Calculated properties

Hf2ZrCN (R3m) by TPSS -> unit cell volume (hexagonal axes, Z = 3) 220.2 Å³, volume per atom 14.68 Å³
6H-perovskite Ba3ZrIr2O9 by r2SCAN meta-GGA -> volume of the unit cell (30 atoms) 418.2 Å³
orthorhombic HfSi2C3 (Imm2, No. 44) by SevenNet-0 (machine-learned potential) -> cell volume 144.4 Å³, number of atoms in the cell 12
tetragonal ZnAl2SnN4 (I-4, No. 82) by r²SCAN+D3(BJ) -> cell volume 187.1 Å³, number of atoms in the cell 16, volume per atom 11.70 Å³
SrMg2O3 (Immm) by DFT-LDA -> unit cell volume 140.2 Å³, number of formula units Z 2, volume per atom 11.69 Å³
monoclinic In5BN6 (Cm, No. 8) by DFT (PBEsol) -> volume of the conventional unit cell (Z = 2) 327.7 Å³
tetragonal PdF4 (I-4, No. 82) by r2SCAN meta-GGA -> cell volume (Z = 8) 564.8 Å³, volume per atom 14.12 Å³
orthorhombic MgGaAlS4 (Pnma, No. 62) by r2SCAN meta-GGA -> unit cell volume (28 atoms) 540.4 Å³
Co6NiGe2Si2 (P3m1) by SevenNet-l3i5 (machine-learned potential) -> cell volume 130.4 Å³, number of formula units Z 1
B2 CuPd by DFT (PBEsol) -> volume of the unit cell 25.97 Å³, number of atoms in the cell 2
hexagonal CaHgAs (P63/mmc, No. 194) by DFT (PBEsol) -> cell volume 141.0 Å³, number of formula units Z 2
Fe3AlO6 (Pna21) by r2SCAN meta-GGA -> unit cell volume (40 atoms) 410.0 Å³, volume per atom 10.25 Å³
ZrWGe2 (P-6m2) by PET-OMat-S (machine-learned potential) -> cell volume V 75.25 Å³, number of formula units Z 1
orthorhombic Ba8Sn4S15 (Pca21, No. 29) by DFT (PBEsol) -> cell volume 6048 Å³, number of atoms in the cell 216
orthorhombic SiO2 (Pna21, No. 33) by PET-OMAD-S (machine-learned potential) -> volume of the unit cell (Z = 4) 182.2 Å³
ZrSnBr8 (P2) by optB88-vdW -> unit cell volume 325.1 Å³, number of formula units Z 1
monoclinic Cs2In2As2O (C2/m, No. 12) by HSE06 hybrid DFT -> unit cell volume 424.6 Å³, number of formula units Z 2
tetragonal SrPbW2O8 (I-4, No. 82) by DFT (PBEsol) -> volume of the conventional unit cell 351.9 Å³, number of formula units Z 2, volume per atom 14.66 Å³
tetragonal CaLaMg (P4/nmm, No. 129) by r²SCAN+rVV10 -> unit cell volume (Z = 2) 203.3 Å³
cubic HfRh3B (Pm-3m, No. 221) by HSE06 hybrid DFT -> volume of the conventional unit cell (5 atoms) 68.08 Å³
monoclinic Na6Al2AsP3 (Cm, No. 8) by vdW-DF-C09 -> volume of the conventional unit cell 540.3 Å³, number of atoms in the cell 24
orthorhombic Ba7Al4Sn9 (Fmm2, No. 42) by r2SCAN meta-GGA -> conventional cell volume 2753 Å³, number of formula units Z 4
trigonal LiNi2Si2 (P-3m1, No. 164) by r2SCAN meta-GGA -> cell volume (Z = 1) 59.45 Å³
rhombohedral Bi2OTe2 (R-3m, No. 166) by r²SCAN+rVV10 -> unit-cell volume (hexagonal axes) 417.0 Å³, number of formula units Z 3
MgTi2O2(PO4)2 (P21/c) by HSE06 hybrid DFT -> volume of the conventional unit cell 348.0 Å³, number of atoms in the cell 30, volume per atom 11.60 Å³
rhombohedral CaBi2Se4 (R-3m, No. 166) by HSE06 hybrid DFT -> cell volume (hexagonal axes, Z = 3) 637.8 Å³
tetragonal Ga2GeS (I-42d, No. 122) by mBEEF -> conventional cell volume (16 atoms) 356.0 Å³, volume per atom 22.25 Å³
hexagonal Hf2Zr2Al3 (P6/mmm, No. 191) by r2SCAN meta-GGA -> conventional cell volume (Z = 1) 135.4 Å³, volume per atom 19.34 Å³
BaYPd2Ga2 (P-3m1) by DFT (PBEsol) -> unit-cell volume 135.8 Å³, number of formula units Z 1, volume per atom 22.63 Å³
orthorhombic Co4Ge3As (Pmn21, No. 31) by r2SCAN meta-GGA -> unit cell volume 208.3 Å³, number of formula units Z 2, volume per atom 13.02 Å³
cubic PtSi2 (Fm-3m, No. 225) by r2SCAN meta-GGA -> unit cell volume (Z = 4) 191.8 Å³
SnGeSi2O8 (C2) by DFT (PBEsol) -> volume of the unit cell (24 atoms) 365.0 Å³